- TlCd(NO2)3 [R3, rhombohedral], H in an interstitial position (H_i): DD-RSH-CAM (0/+) charge transition level above the VBM 3.10 eV, (0/+) charge transition level below the CBM 2.83 eV, (−/0) charge transition level above the VBM 3.84 eV, (−/0) charge transition level below the CBM 2.09 eV
- BaSbO2Cl [Cmcm, orthorhombic], Fe replacing Sb (FeSb): r2SCAN with HSE06 band edges (0/+) charge transition level above the VBM 0.37 eV, (0/+) charge transition level below the CBM 3.61 eV, (−/0) charge transition level above the VBM 2.20 eV, (−/0) charge transition level below the CBM 1.78 eV
- Sn7GeO16 [Immm, orthorhombic], H in an interstitial position (H_i): r2SCAN with HSE06 band edges (0/+) charge transition level above the VBM 2.81 eV, (0/+) charge transition level below the CBM 0.02 eV
- K2MgH4 [I4/mmm, tetragonal], Mn replacing Mg (MnMg): HSE06 hybrid DFT (+/3+) charge transition level above the VBM 0.76 eV, (+/3+) charge transition level below the CBM 3.75 eV, (0/+) charge transition level above the VBM 1.41 eV, (0/+) charge transition level below the CBM 3.10 eV
- C32H28F6N8O4Zn [P-1, triclinic], S replacing F (SF), Wyckoff site 2i, x = 0.5, y = 1.0, z = 0.66: DD-RSH-CAM (0/+) charge transition level above the VBM 2.56 eV, (0/+) charge transition level below the CBM 4.64 eV, (−/0) charge transition level above the VBM 3.19 eV, (−/0) charge transition level below the CBM 4.01 eV
- lithium hexafluoroantimonate [R-3, rhombohedral], interstitial F (F_i): DD-RSH-CAM (0/+) charge transition level above the VBM 3.92 eV, (0/+) charge transition level below the CBM 8.72 eV, (−/0) charge transition level above the VBM 6.58 eV, (−/0) charge transition level below the CBM 6.06 eV
- bixbyite indium oxide [Ia-3, cubic], Sn–C defect pair (SnIn–CO): r2SCAN meta-GGA (remark: at or just beyond a band edge in HSE06) (−/0) charge transition level above the VBM 2.06 eV
- ZrF4 [P21/c], S on F's site, site 4e at 0.14 0.66 0.52: HSE06 hybrid DFT (remark: further charges may be stable) (+/3+) charge transition level above the VBM 3.21 eV, (+/3+) charge transition level below the CBM 4.63 eV, (0/+) charge transition level above the VBM 3.79 eV, (0/+) charge transition level below the CBM 4.05 eV, (−/0) charge transition level above the VBM 5.17 eV, (−/0) charge transition level below the CBM 2.68 eV
- K3NaTh2O6 [C2/c, monoclinic], Th antisite on the Na site (ThNa): r2SCAN with HSE06 band edges (−/0) charge transition level above the VBM 5.22 eV
- triclinic CaGe2O5, Ca antisite on the Ge site (CaGe), 1a position with (x, y, z) = (0, 0, 0): HSE06 hybrid DFT (−/+) charge transition level above the VBM 0.56 eV, (−/+) charge transition level below the CBM 4.06 eV, (2−/−) charge transition level above the VBM 1.66 eV, (2−/−) charge transition level below the CBM 2.96 eV
- magnesium selenite [Pnma, orthorhombic], O monovacancy (VO), on the 8d position, fractional coordinates 0.18, 0.08, 0.36: DD-RSH-CAM (+/2+) charge transition level above the VBM 2.13 eV, (+/2+) charge transition level below the CBM 4.97 eV, (0/+) charge transition level above the VBM 2.87 eV, (0/+) charge transition level below the CBM 4.23 eV
- Ga8As7P [F-43m, cubic], C replacing As (CAs), 4a position with (x, y, z) = (0, 0, 0): HSE06 hybrid DFT (−/0) charge transition level above the VBM 0.03 eV, (−/0) charge transition level below the CBM 1.46 eV
- Mg2SnS4 [Pnma], Sn on S's site, site 8d at 0.17 0.5 0.24: r2SCAN with HSE06 band edges (2+/3+) charge transition level above the VBM 0.76 eV, (2+/3+) charge transition level below the CBM 2.48 eV
- 4H-SiC [P63mc], Al on Si's site next to Cl on C's site: r2SCAN meta-GGA (+/2+) charge transition level above the VBM 1.69 eV, (0/+) charge transition level above the VBM 2.06 eV, (−/0) charge transition level above the VBM 2.43 eV, (2−/−) charge transition level above the VBM 2.70 eV
- AgBi2Se3Cl [P21/m], Sn on Bi's site, site 2e at 0.19 0.25 0.93: HSE06 hybrid DFT (−/+) charge transition level above the VBM 0.49 eV, (−/+) charge transition level below the CBM 0.61 eV
- K2HfH6 [P-62m, hexagonal], interstitial K (K_i): r2SCAN with HSE06 band edges (0/+) charge transition level above the VBM 3.91 eV, (0/+) charge transition level below the CBM 0.98 eV
- sinoite (disilicon dinitride oxide), O–Al defect pair (ON–AlSi): HSE06 hybrid DFT (remark: the host may rearrange around Al_Si–O_N(-2)) (2−/0) charge transition level above the VBM 5.49 eV, (2−/0) charge transition level below the CBM 1.12 eV
- yttrium orthovanadate [Cmcm, orthorhombic], H in an interstitial position (H_i): r2SCAN with HSE06 band edges (0/+) charge transition level above the VBM 3.60 eV, (0/+) charge transition level below the CBM 1.27 eV
- Rb2TbScTe4 [P2/m, monoclinic], Tb monovacancy (VTb): r2SCAN+rVV10 with HSE06 band edges (remark: further charges may be stable; 4f levels left out) (2−/+) charge transition level above the VBM 0.64 eV, (2−/+) charge transition level below the CBM 1.08 eV, (3−/2−) charge transition level above the VBM 0.99 eV, (3−/2−) charge transition level below the CBM 0.72 eV
- AgCuZnSnSe4 [I-4], Al on Sn's site: HSE06 hybrid DFT (−/0) charge transition level above the VBM 0.03 eV, (−/0) charge transition level below the CBM 0.76 eV
- CuMg2GaSe4 [I-42m, tetragonal], Mg monovacancy (VMg): r2SCAN with HSE06 band edges (remark: further charges may be stable) (2−/−) charge transition level above the VBM 1.27 eV, (2−/−) charge transition level below the CBM 0.95 eV
- baddeleyite-type titanium dioxide [P21/c, monoclinic], N replacing O (NO), 4e (0.05, 0.74, 0.54): r2SCAN with HSE06 band edges (remark: further charges may be stable) (+/3+) charge transition level above the VBM 1.29 eV, (+/3+) charge transition level below the CBM 2.55 eV, (−/+) charge transition level above the VBM 1.37 eV, (−/+) charge transition level below the CBM 2.46 eV
- m-zirconia, Mg–Ca defect pair (MgZr–CaZr): PBE0 (remark: the host may rearrange around Ca_Zr–Mg_Zr(-2)) (4−/2−) charge transition level above the VBM 2.41 eV
- HfZrO4 [Pc], Al on Zr's site next to Y on Hf's site, an ordered alloy: HSE06 hybrid DFT (2−/0) charge transition level above the VBM 1.49 eV, (2−/0) charge transition level below the CBM 4.10 eV